ScPd(110) surface [Cmcm, No. 63], 9.4 Å thick film by MS-PBEl (remark: doubtful: it includes the strain energy of another functional's geometry) -> E$_{surf}$ 1.5 J m⁻²
LiLa$_{3}$HfTiO$_{9}$(001) surface [Pc, No. 7] by r2SCAN meta-GGA -> E$_{surf}$ 0.9 J m⁻²
Ca2SnSe3 [P-3m1], (10-11) surface, ending in half a plane of Sn over Se by r2SCAN+rVV10 -> E$_{surf}$ 0.5 J m⁻²
Ta$_{4}$As$_{3}$(101) surface [C2/m, No. 12] by r2SCAN+rVV10 -> E$_{surf}$ 0.9 J m⁻²
CoGa$_{3}$(101) surface [P4$_{2}$/mnm, No. 136], treated as non-magnetic by r2SCAN meta-GGA -> E$_{surf}$ 1.2 J m⁻²
PdAg2GaF6 [P-1], (110) surface, 12.9 Å film by r2SCAN meta-GGA (remark: doubtful: the cells may differ in a second way, such as a distortion that only some of them made, so their differences needn't come from the stated change) -> E$_{surf}$ 0.5 J m⁻²
TaNb$_{2}$Se(001) surface [P4/nmm, No. 129] by GGA-PBEsol -> E$_{surf}$ 0.1 J m⁻²
ZrZn$_{3}$(21-30) surface [P6$_{3}$/mmc, No. 194] by r2SCAN meta-GGA -> E$_{surf}$ 1.5 J m⁻²
SiC [R-3m], (10-11) surface by r2SCAN meta-GGA -> E$_{surf}$ 3.2 J m⁻² [expt.: SiC (phase not stated): mean surface energy 2.8 J/m² (ceramic)]
Cs$_{2}$Cd$_{3}$S$_{4}$(143) surface [Ibam, No. 72] by r2SCAN+rVV10 -> E$_{surf}$ 0.4 J m⁻²
HfGeTe$_{3}$(100) surface [Pnma, No. 62] by r2SCAN+D4 -> E$_{surf}$ 0.2 J m⁻²
Gd$_{5}$Ru$_{2}$(100) surface [C2/c, No. 15], top layer Gd, then Ru by r2SCAN meta-GGA -> E$_{surf}$ 1.0 J m⁻²
LiInF3 [P-1], (110) surface, 8.8 Å film by optB86b-vdW (remark: doubtful: it includes the strain energy of another functional's geometry) -> E$_{surf}$ 0.8 J m⁻²
Mg$_{2}$Cu$_{3}$Si(0001) surface [P6$_{3}$/mmc, No. 194] by r2SCAN meta-GGA -> E$_{surf}$ 1.5 J m⁻²
NdBO$_{3}$(210) surface [Pnma, No. 62] by r2SCAN meta-GGA -> E$_{surf}$ 0.9 J m⁻²
SrNiGe(001) surface [Pnma, No. 62], top layer Sr, then Ge by r2SCAN meta-GGA -> E$_{surf}$ 0.6 J m⁻²
KCuHfSe$_{3}$(100) surface [P2$_{1}$/m, No. 11] by r2SCAN meta-GGA -> E$_{surf}$ 0.3 J m⁻²
RbKSc2As2O [I4mm], (100) surface, 10.8 Å film by SevenNet-l3i5 (machine-learned potential) -> E$_{surf}$ 0.6 J m⁻²
SnSi2N4 [R-3], (11-20) surface by r2SCAN meta-GGA -> E$_{surf}$ 1.8 J m⁻²
LiPd$_{2}$ScTe$_{2}$(0001) surface [R-3m, No. 166] by r2SCAN+rVV10 -> E$_{surf}$ 0.5 J m⁻²
PbLa$_{2}$Se$_{4}$(110) surface [I-42d, No. 122] by r2SCAN+rVV10 -> E$_{surf}$ 0.7 J m⁻²
VTlF$_{2}$(11-20) surface [R-3m, No. 166], 8.2 Å thick film by GGA-PBEsol -> E$_{surf}$ 0.6 J m⁻²
Cu$_{2}$HfS$_{3}$(100) surface [P2$_{1}$/m, No. 11], 6.0 Å thick film by HSE06 hybrid DFT -> E$_{surf}$ 0.3 J m⁻²
Mg$_{2}$ZnTe$_{3}$(100) surface [Cmc2$_{1}$, No. 36] by r2SCAN meta-GGA -> E$_{surf}$ 0.3 J m⁻²
ErNiZnSi2 [P4/nmm], (110) surface, no spin by r2SCAN meta-GGA -> E$_{surf}$ 1.5 J m⁻²
RhNiCuGa(110) surface [F-43m, No. 216], 10.2 Å thick film by HSE06 hybrid DFT (remark: doubtful: it includes the strain energy of another functional's geometry) -> E$_{surf}$ 1.8 J m⁻²
Nd$_{2}$O$_{3}$(11-20) surface [R-3c, No. 167] by r2SCAN meta-GGA -> E$_{surf}$ 1.1 J m⁻²
novgorodovaite (Ca$_{2}$(C$_{2}$O$_{4}$)Cl$_{2}$·2H$_{2}$O), (021) facet, top layer O$_{2}$Cl, then C by r2SCAN meta-GGA -> E$_{surf}$ 0.3 J m⁻²
La$_{4}$Bi$_{3}$Te(01-18) surface [R-3m, No. 166] by r2SCAN+rVV10 -> E$_{surf}$ 0.6 J m⁻²
Tl2Ag2TeS [P21/m], (100) surface by r2SCAN meta-GGA (remark: perhaps lowered by a distortion) -> E$_{surf}$ 0.2 J m⁻²
TiV$_{3}$O(001) surface [P4/mmm, No. 123] by GGA-PBEsol (remark: perhaps lowered by a distortion) -> E$_{surf}$ 4.2 J m⁻²
CaRe$_{2}$O$_{8}$(111) surface [P2$_{1}$3, No. 198] by r2SCAN meta-GGA -> E$_{surf}$ 0.2 J m⁻²